Sc6Ga2N (Fm-3m, cubic), substitutional Hg on the Ga site (Hg_Ga), site fraction 1/8 by DFT-LDA -> density of states within about 0.4 eV of the Fermi energy 0.833 states/eV per atom
BaSrScTiO6 (F-43m, cubic) by DFT-LDA -> density of states within about 0.4 eV of the Fermi energy 0.612 states/eV per atom